RuAu2Br6 (space group R-3) | r2SCAN+rVV10 | unit cell volume (hexagonal axes, 27 atoms) 687.6 Å³ | volume per atom 25.47 Å³
Rb7NbBi2Sb2 (space group Pmn21) | r2SCAN+rVV10 | volume of the conventional unit cell (Z = 2) 1019 Å³ | volume per atom 42.45 Å³
Li5SbO5 (space group C2/m) | DFT-LDA | volume of the conventional unit cell (Z = 2) 211.5 Å³
Mg2SnSiAs4 (space group I-4) | HISS | volume of the conventional unit cell (16 atoms) 402.4 Å³ | volume per atom 25.15 Å³
BiIn2HgMg2 (space group Pm) | DFT-LDA | conventional cell volume 279.5 Å³ | number of formula units Z 2
Au5Sn4 (space group I4/m) | r2SCAN meta-GGA | conventional cell volume 433.5 Å³ | number of formula units Z 2
Al4Zr16C13S7 (space group P3m1) | r2SCAN meta-GGA | unit-cell volume 587.2 Å³ | number of formula units Z 1 | volume per atom 14.68 Å³
SnCN2H5I2Br (space group Pm) | PBEsol+D3 | volume of the conventional unit cell (Z = 1) 219.8 Å³
Tl2P2S6 (space group Immm) | r2SCAN meta-GGA | volume of the conventional unit cell 512.0 Å³ | number of formula units Z 2 | volume per atom 25.60 Å³
WMoS4 (space group P-6m2) | GFN1-xTB (tight binding) (remark: doubtful: it relaxed to a cell whose proportions differ from the given one's by over 8%) | volume of the conventional unit cell 103.8 Å³ | number of atoms in the cell 6
AuSc2Ag (space group Fm-3m) | PET-OMAD-S (machine-learned potential) | unit cell volume (Z = 4) 303.9 Å³ | volume per atom 18.99 Å³
RTP (RTP) | BEEF-vdW | unit-cell volume 930.6 Å³ | number of formula units Z 8
CdIn2SiO6 (space group R-3) | DFT-LDA | volume of the conventional unit cell (hexagonal axes) 330.7 Å³ | number of formula units Z 3
Ni5HfGe (space group P4/mmm) | r2SCAN meta-GGA | unit-cell volume 89.88 Å³ | number of formula units Z 1
Sr4Sb2O (space group I4mm) | MACE-MPA-0 (machine-learned potential) (remark: doubtful) | unit cell volume 433.5 Å³ | number of atoms in the cell 14 | volume per atom 30.96 Å³
RuMnNb2 (space group Fm-3m) | rMS-RPBEl | conventional cell volume 239.7 Å³ | number of formula units Z 4
Pb8Se3STe4 (space group R-3m) | DFT (PBEsol) | unit cell volume (hexagonal axes, 48 atoms) 1460 Å³
CuAu-ordered InGaSb2 (space group P-4m2) | DFT (PBE) | volume of the conventional unit cell 132.2 Å³ | number of atoms in the cell 4 | volume per atom 33.06 Å³
ZnPbCdMgSe4 (space group I-4) | DFT (PBEsol) | volume of the conventional unit cell 451.9 Å³ | number of atoms in the cell 16
Ge5Si3 (space group P3m1) | DFT (PBE) | volume of the conventional unit cell 180.0 Å³ | number of atoms in the cell 8
CdAu2Ca (space group Fm-3m) | AM05 | cell volume 326.2 Å³ | number of atoms in the cell 16
GaPtZr4 (space group P4/mcc) | DFT (PBEsol) | unit cell volume (12 atoms) 237.2 Å³ | volume per atom 19.77 Å³
Ti2O3(OH)2·2H2O (space group Pmn21) | r2SCAN meta-GGA | cell volume V 266.4 Å³ | number of formula units Z 2 | volume per atom 8.880 Å³
L10 MnPd (space group P4/mmm) | r2SCAN meta-GGA (remark: not the ground state) | cell volume 30.13 Å³ | number of formula units Z 1